First-principles data

BEEF-vdW run on YFeSi in P4/nmm, No. 129 finished: volume of the unit cell (6 atoms) = 105.8 Å³, volume per atom = 17.63 Å³
r2SCAN+rVV10 run on PbSbTeSeI in P321, No. 150 finished: volume of the unit cell (70 atoms) = 2428 Å³, volume per atom = 34.68 Å³
r2SCAN run on SrCu7O12 in Im-3, No. 204 finished: cell volume V = 382.4 Å³, number of formula units Z = 2
TPSS run on cubic perovskite PbSnO3 in Pm-3m, No. 221 finished: volume of the unit cell = 68.21 Å³, number of atoms in the cell = 5, volume per atom = 13.64 Å³
BEEF-vdW run on La2AgAu in Amm2 finished: volume of the conventional unit cell = 233.2 Å³, number of atoms in the cell = 8, volume per atom = 29.15 Å³
PBEsol run on Ni2AgPb in I4/mmm finished: cell volume (8 atoms) = 118.7 Å³
PBE run on rock-salt HfC finished: cell volume (8 atoms) = 100.8 Å³, volume per atom = 12.60 Å³
r2SCAN run on Mg3TeS2 in Cmc21, No. 36 finished: unit cell volume (24 atoms) = 620.6 Å³